L12 VIr3(110) surface by DFT (r2SCAN) => work function Φ 4.61 eV
MoNiB2 (P21/m), (010) surface, 6.0 Å film by hybrid DFT (HSE06) => calculated energy band gap 0.00 eV
CuAlSTe (I212121, #24) by DFT (LDA) => V/N 21.5 A^3/atom
germanous chloride (C2/c, #15) by hybrid DFT (HSE06) => calculated energy band gap 2.96 eV
CaRu2BGe2 (P4/mmm) by DFT (PBEsol) => elastic constant C33 246.9 GPa, elastic constant C44 53.03 GPa, Drude ħω_p (rms average over x, y and z) 3.767 eV, free-carrier plasma energy in the ab plane 3.644 eV, c-axis unscreened plasma energy 4.002 eV, direction-averaged resistivity scaling figure of merit (ρ0λ) 17.52 10⁻¹⁶ Ω m²
C17H13ClFNO3 (P-1, #2) by r2SCAN + spin-orbit coupling => SOC-induced valence-band spin splitting 0.00 meV, coefficient α of the SOC-induced valence-band spin splitting 0.00 eV Å, conduction-band spin splitting 0.00 meV, k-linear conduction-band spin-splitting coefficient 0.00 eV Å
Zn2TeS (Cm, #8) by DFT (r2SCAN) => Fröhlich α (electrons) 0.384, electron polaron binding energy 13 meV, polaron mass for electrons 0.17 mₑ, hole Fröhlich parameter αh 0.739, hole polaron stabilization energy 25 meV, polaron mass for holes 0.44 mₑ
FeTi4(PO4)6 (P-1, #2) by r2SCAN+U => first-order pressure coefficient of the electronic gap -40.9 meV/GPa, calculated V(dE_g/dV) 4.49 eV, calculated V(∂Eg^dir/∂V) 4.71 eV, normalized volume derivative of the magnetic moment, (V/M)(dM/dV) -0.07, bulk modulus of elasticity 110 GPa